| Crystal | Symmetry | System | Functional | Remark | Result |
|---|---|---|---|---|---|
| Y6Ag5Ga | Cmmm | - | r²SCAN | - | elastic constant (C44) 36.1 GPa; elastic constant (C55) 36.8 GPa; elastic constant (C66) 25.3 GPa |
| KBi3O4Br2 | Amm2 | - | r²SCAN + spin-orbit coupling | - | valence spin splitting 27 meV; conduction spin splitting 290 meV; conduction spin splitting coefficient α 1.6 eV Å |
| MgScAlHfO6 | R3 | (10-14) slab | r²SCAN | - | surface energy 1.58 J/m² |
| ordered Ge0.25Si0.75 | P-4m2 | (100) slab, terminated by 2 Si over GeSi, from the bulk band edges | HSE06 | - | surface ionization energy 5.40 eV |
| LaNi2Ga | R-3m | on the lattice of LaNi2Si | WC | - | mean Fermi velocity 4.040 10⁵ m/s |
| VPd5Cu4 | P4/mmm | - | HSE06 | doubtful: it includes the strain energy of another functional's geometry | energy of formation -0.28 eV per atom |
| Ni2Se2BrCl | Pmm2 | - | r²SCAN+rVV10 | - | nearest neighbours (Ni–Cl) 2.28 Å; nearest neighbours (Ni–Se) 2.34 Å; nearest neighbours (Ni–Br) 2.39 Å |
| SrCaAu2Al2 | P-3m1 | - | r²SCAN | - | quadrupole coupling size (Ca) 0.221 MHz; highest NQR line (Ca) 0.047 MHz; field gradient Vzz (Al) 4.46 ×10²¹ V/m²; field gradient's asymmetry (Al) 0.00; quadrupole coupling size (Al) 15.8 MHz; highest NQR line (Al) 4.75 MHz |
| LiLuIn2F6 | Fm-3m | - | r²SCAN shifted to the HSE06 gap | - | onset of direct absorption at 10 per μm 4.29 eV; direct absorption at 589 nm 0.00 per μm; efficiency of an ideal solar cell 0.5 μm thick by direct absorption 0.0 % |
| HfV3Pb2C2 | P3m1 | - | PBEsol | - | volume 14.9 Å³ per atom |
| Ag6RhF8 | R-3m | - | r²SCAN | - | states at the Fermi level per eV per atom of its element (Ag 4d) 0.061; states at the Fermi level per eV per atom of its element (Rh 4d) 0.27; states at the Fermi level per eV per atom of its element (F 2p) 0.10 |
| ScCoSi2 | Immm | - | r²SCAN | - | nearest neighbours (Co–Si) 2.22 Å; nearest neighbours (Sc–Si) 2.72 Å; nearest neighbours (Sc–Co) 2.89 Å |